First-principles data

TiRu2Al2 (I4/mmm)
functional: r²SCAN
unit cell volume (10 atoms): 140.0 Å³
volume per atom: 14.00 Å³

H8TiN2F6 (P-3m1)
functional: SevenNet-l3i5+D3(BJ) (machine-learned potential)
unit cell volume: 143.0 Å³
number of formula units Z: 1
volume per atom: 8.413 Å³

Na2CdO2 (I4/mmm)
functional: TM
conventional cell volume (Z = 2): 151.7 Å³

PdB2S4 (C2/m)
functional: r²SCAN+rVV10
volume of the conventional unit cell: 262.8 Å³
number of atoms in the cell: 14
volume per atom: 18.77 Å³

SrCu2S2 (I4/mmm)
functional: rSCAN
cell volume (10 atoms): 178.3 Å³
volume per atom: 17.83 Å³

HgI (F-43m)
functional: r²SCAN+D3(BJ)
unit cell volume (8 atoms): 368.2 Å³
volume per atom: 46.03 Å³

Cs2LiAlAs2 (Ibam)
functional: GGA-PBEsol
volume of the unit cell (24 atoms): 679.4 Å³

K3RbCdAs2 (R3m)
functional: GGA-PBEsol
cell volume (hexagonal axes): 808.3 Å³
number of formula units Z: 3
volume per atom: 38.49 Å³